Computed values

Q: What does GGA-PBEsol give for WGe2 in Pnma?
A: The volume of the conventional unit cell is 186.9 Å³ and the number of formula units Z is 4.

Q: What does PET-MAD-S 1.6+D3(BJ) (machine-learned potential) give for cubic Rb₂LiNF₆ in Fm3̄m?
A: The cell volume V is 513.4 Å³ and the number of atoms in the cell is 40.

Q: What does HSE give for monoclinic Ga₂Al₂O₅ in C2/c?
A: The unit cell volume is 493.9 Å³, the number of formula units Z is 4 and the volume per atom is 13.72 Å³.

Task: estimate the r²SCAN result for Zn2SiO4-V in Imma.
Answer: unit cell volume (56 atoms) 553.3 Å³

Q: What does GGA-PBEsol give for SbGa3P2As2 in R3m?
A: The volume of the conventional unit cell (hexagonal axes) is 561.9 Å³ and the number of formula units Z is 3.

Task: estimate the rev-vdW-DF2 result for triclinic Hg₃O₂ in P1̄.
Answer: volume of the unit cell 93.10 Å³ and number of formula units Z 1

Task: estimate the r²SCAN result for LuAlB4 in Cmmm.
Answer: conventional cell volume (Z = 4) 234.2 Å³

Q: What does GGA-PBE give for DyFe3Ga9 in C2/m?
A: The unit-cell volume (26 atoms) is 400.9 Å³.

Q: What does r²SCAN give for trigonal AlHfVO₆ in P312?
A: The unit cell volume (9 atoms) is 91.08 Å³.

Q: What does HSE give for orthorhombic BaAu₂SiSe₄ in I222?
A: The conventional cell volume (Z = 2) is 450.4 Å³.

Q: What does PET-OMat-S (machine-learned potential) give for Ni3Cu3InSn in Pmm2?
A: The unit cell volume (Z = 1) is 123.3 Å³.

Q: What does HSEsol give for tetragonal ZnBeSe₂ in I4̄2d?
A: The cell volume (Z = 4) is 309.3 Å³ and the volume per atom is 19.33 Å³.

Task: estimate the GGA-PBE result for NaCl-type BaO.
Answer: cell volume V (8 atoms) 177.0 Å³ and volume per atom 22.12 Å³

Q: What does r²SCAN give for cubic NaSrB₁₂ in Fm3̄m?
A: The volume of the unit cell (Z = 4) is 579.0 Å³ and the volume per atom is 10.34 Å³.

Q: What does GGA-PBEsol give for hexagonal Ni₃Ag₃Sn₂ in P6̄m2?
A: The cell volume V is 122.3 Å³ and the number of atoms in the cell is 8.

Q: What does r2SCAN+rVV10 give for monoclinic C₁₀H₈Br₂CuN₂ in C2/c?
A: The cell volume (Z = 4) is 1042 Å³ and the volume per atom is 11.33 Å³.

Task: estimate the GGA-PBEsol result for rhombohedral Ca₂CuPt₃ in R3̄m.
Answer: conventional cell volume (hexagonal axes, Z = 3) 318.2 Å³

Task: estimate the r2SCAN+U result for cubic MgMn₃F₈ in Pm3̄m.
Answer: unit-cell volume 134.0 Å³ and number of formula units Z 1

Task: estimate the GGA-PBEsol result for monoclinic Pt₆Al₃Ge₂Si in P2₁.
Answer: volume of the conventional unit cell 374.6 Å³ and number of atoms in the cell 24

Q: What does HSE give for CdGa2SiAs4 in I-42m?
A: The cell volume is 375.7 Å³ and the number of atoms in the cell is 16.

Q: What does r²SCAN give for orthorhombic Ba₂GaO₃ in Cmc2₁?
A: The conventional cell volume is 1866 Å³ and the number of atoms in the cell is 96.

Task: estimate the GGA-PBEsol result for monoclinic RbNa₄I₅ in C2/m.
Answer: conventional cell volume 715.9 Å³ and number of formula units Z 2

Q: What does MACE-MPA-0 (machine-learned potential) give for trigonal AuGaSe₂ in P3m1?
A: The volume of the conventional unit cell is 105.4 Å³, the number of atoms in the cell is 4 and the volume per atom is 26.34 Å³.

Task: estimate the GGA-PBEsol result for tetragonal KNa₂VO₈ in I4̄2m.
Answer: unit cell volume 305.0 Å³ and number of formula units Z 2

Q: What does r2SCAN+U give for rhombohedral MnV₂O₇ in R3̄?
A: The cell volume V (hexagonal axes, 30 atoms) is 454.2 Å³.

Task: estimate the PET-OMat-S (machine-learned potential) result for monoclinic MgZr₃Sc₃Sn in Pm.
Answer: unit cell volume 182.0 Å³ and number of atoms in the cell 8

Task: estimate the PET-OMAD-S (machine-learned potential) result for hexagonal K₅SeCl₃ in P6̄2m.
Answer: conventional cell volume 388.9 Å³ and number of formula units Z 1

Q: What does GGA-PBEsol give for In2AlP2Sb in Imm2?
A: The conventional cell volume (Z = 2) is 317.2 Å³ and the volume per atom is 26.43 Å³.

Task: estimate the r²SCAN result for Rb2SeO4 in Pnma.
Answer: unit cell volume (Z = 4) 530.3 Å³

Q: What does rev-vdW-DF2 give for tetragonal CaFe₂Al₃ in P4/mmm?
A: The cell volume (Z = 1) is 90.48 Å³.

Q: What does HSEsol give for monoclinic Co₂Ag₂Cu₃ in Cm (remark: doubtful)?
A: The volume of the conventional unit cell is 186.1 Å³, the number of formula units Z is 2 and the volume per atom is 13.29 Å³.

Task: estimate the r2SCAN+rVV10 result for NaMg2Hf2Zr in P-6m2.
Answer: unit cell volume (6 atoms) 142.3 Å³ and volume per atom 23.71 Å³